r2SCAN+rVV10 predicts that cubic SrMg(110) deposited on orthorhombic ScAlN2(010) [wurtzite (10-10)] has a shortest distance across of 2.37 Å and an interface dipole of 1.43 eV. r2SCAN+rVV10 predicts that Sn4S5 (I4/m, tetragonal) has a states at Fermi level with spin-orbit coupling of 0.37 per eV per atom.